Computed values

## ordered Cd0.5Zn0.5Te0.5Se0.5 (R3m, rhombohedral)
r²SCAN+rVV10 results
electric field gradient V_zz at Cd: -1.90 ×10²¹ V/m²
EFG asymmetry parameter η at the Cd site: 0.00
electric field gradient V_zz at Zn: -0.44 ×10²¹ V/m²
EFG asymmetry parameter η at the Zn site: 0.00
magnitude of the Zn quadrupole coupling constant: 1.31 MHz
highest Zn NQR frequency: 0.392 MHz

## La6RuIrAu2 (P2_1/c, monoclinic)
r²SCAN results
cell volume per atom: 30.6 A^3/atom

## Ag2Al2Se3Te (C2), -2% biaxial strain in the (001) plane
HSE results
theoretical minimum direct band gap: 2.258 eV

## CsNaS (P4/nmm)
r²SCAN+rVV10 results
electron effective mass m_n* (density of states): 0.87 m0
N_c at room temperature: 2e+19 cm^-3
gap to the next-higher conduction band: 0.19 eV
hole effective mass m_p*: 2.1 m0
hole DOS mass m_dh: 3.3 m0
effective DOS N_v (T = 300 K): 1.5e+20 cm^-3

## Y2TiNi3Ge4 (P-4m2, tetragonal)
r²SCAN results
perceptual lightness L*: 74
CIELAB red-green coordinate a*: 5
b* value: 2
CIELAB chroma C*: 5

## HfTi2C (Cmmm, orthorhombic)
PBEsol+DMFT at 600 K with a fixed double counting, paramagnetic results
band gap of the paramagnetic state from DMFT: 0.0 eV
correlation-induced mass enhancement calculated with DMFT: 1.13
DMFT-calculated electronic heat capacity coefficient per f.u.: 8.5 mJ/(mol K²)
maximum DMFT instantaneous local moment √⟨m_z²⟩: 1.59 Bohr magnetons
maximum persistent local moment μ_loc (one Cartesian component, paramagnetic DMFT): 0.13 Bohr magnetons

## RuRh2Au (P4/mmm, tetragonal)
r²SCAN results
reflectance (λ = 450 nm): 71 %
reflectance (λ = 550 nm): 76 %
reflectance (λ = 633 nm): 78 %
reflectance (λ = 650 nm): 79 %

## La2Ru3Fe (R-3m), Ca substituting for La, 1 in 8
r²SCAN results
N(E) within ~0.4 eV of E_F: 0.924 states/eV per atom
spin polarization around the Fermi energy: -19.12 %
total magnetic moment per cell: 10.09 Bohr magnetons
maximum local spin moment: 2.833 Bohr magnetons

## Ba2ZnUO6 (Fm-3m, cubic)
r²SCAN results
stiffness coefficient c11: 172 GPa
stiffness coefficient c12: 97.8 GPa
stiffness coefficient c44: 62.2 GPa

## TaO(AsO4) (C2/c, monoclinic)
r²SCAN results
ρ_calc: 5.86 g/cm³
energy above the lowest-energy combination of other phases: 13 meV per atom
atomization energy per atom: 5.75 eV atom⁻¹

## BaCuBSe3 (C2/m, monoclinic)
DD-r²SCANH results
theoretical minimum direct band gap: 2.201 eV

## La2Ni4PdSi3 (P-4m2, tetragonal)
r²SCAN results
average Bader volume of La: 19.8 Å³
average Bader volume of Ni: 14.4 Å³
average Bader volume of Pd: 18.1 Å³
average Bader volume of Si: 16.2 Å³

## C10H4O4Pb (P-1, triclinic)
r²SCAN + spin-orbit coupling results
VB spin splitting: 0.00 meV
spin-splitting parameter α of the valence band: 0.00 eV Å
SOC-induced conduction-band spin splitting: 0.00 meV
conduction-band spin-splitting coefficient α: 0.00 eV Å

## Zn2TeO5 (C2/c, monoclinic)
r²SCAN results
wavenumber of the most intense Raman band: 728 1/cm
Raman peak area percent (strongest line): 63
scattering efficiency of the most intense Raman band: 820 ×10⁻⁹ per cm per sr
sum of the scattering efficiencies of all Raman lines: 1300 ×10⁻⁹ per cm per sr
⟨ε_∞⟩: 4.16

## Rb5UO5 (C2/m, monoclinic)
r²SCAN+U results
E_form: -2.16 eV atom⁻¹

## IrRhZnAl (F-43m), Ni substituting for Rh, 1 in 8
LDA results
remark: doubtful: it includes the strain energy of another functional's geometry
substitution energy: 0.49 eV

## orthorhombic magnesium germanium nitride, Co replacing Ge, with 12.5% cobalt
HLE17 results
total magnetic moment per cell: 4.995 Bohr magnetons
maximum local spin moment: 2.824 Bohr magnetons

## C24H14O (P2_1, monoclinic)
r²SCAN+rVV10 results
average Bader volume of C: 10.5 Å³
average Bader volume of H: 6.2 Å³
average Bader volume of O: 16.4 Å³

## Ti5Rh6Zn (Immm, orthorhombic)
r²SCAN results
E_form: -0.80 eV atom⁻¹

## Tl2PbI2Br2 (I4/mmm, tetragonal)
r²SCAN+rVV10 shifted to the HSE06 gap results
theoretical blueshift of the absorption onset from the bandgap: 0.01 eV
optical absorption edge at 10 μm⁻¹ (direct transitions only): 3.40 eV
direct optical absorption coefficient α at λ = 589 nm: 0.00 per μm
maximum theoretical PV efficiency for a 0.5-micrometer-thick absorber (direct absorption only): 11.5 %

## MoFeIr2 (Pmmm, orthorhombic)
r²SCAN results
remark: not the ground state
E_form: -0.23 eV atom⁻¹

## FePd8Au3 (P-1)
r²SCAN results
N(E_F) with SOC: 0.58 per eV per atom

## Ag (111) [Fm-3m]/Cu3VS4 (110) [P-43m]
r²SCAN+rVV10 results
shortest nearest-neighbour distance across the interface: 2.53 Å
potential step due to the interface dipole: 0.193 eV

## LiCaRuGa3 (R3m, rhombohedral), +1.5% (0001) biaxial strain, out-of-plane dimension fixed
HISS+SOC results
theoretical band gap: 0.00 eV

## thiospinel magnesium thiochromite
r²SCAN results
effective DOS N_v (T = 300 K): 8.2e+20 cm^-3
splitting between the top valence band and the next same-spin band: 0.00 eV
E_VBM − E_VBM(opposite spin): 0.21 eV

## CrSe2 (P63/mmc)
r²SCAN+rVV10 results
m_e*: 1.30 m0

## Fm-3m MgSe(100) on I41/a CaMoO4(001)
r²SCAN+rVV10 results
work of interfacial separation: 0.914 J/m2
shortest nearest-neighbour distance across the interface: 2.13 Å
potential step due to the interface dipole: 0.499 eV

## SnGeO3 (C2/c, monoclinic)
r²SCAN results
nearest-neighbour Ge–O distance: 1.74 Å
nearest-neighbour Sn–O distance: 2.14 Å

## Nb4VC5, (110) film, about 9 Å thick ({321} on the underlying cubic axes), with Ta for the outermost Nb
HSE results
theoretical band gap: 0.00 eV

## Al0.1875Ga0.8125N/In0.125Al0.875N on AlN(0001)
HSE06 + spin-orbit coupling results
remark: this method failed a lab check: barrier for holes
band offset VBM(Al0.1875Ga0.8125N) − VBM(In0.125Al0.875N): 0.404 eV

## Sc2MgRh4Ga (P4/mmm, tetragonal)
r²SCAN results
Sc-3d N(E_F) per eV per Sc atom: 0.30
Rh-4d N(E_F) per eV per Rh atom: 0.22
Ga-4s N(E_F) per eV per Ga atom: 0.031
Ga-4p N(E_F) per eV per Ga atom: 0.29

## ScCrO4 (Cmm2, orthorhombic)
r²SCAN+U results
net magnetic moment μ: 0.17 μB per atom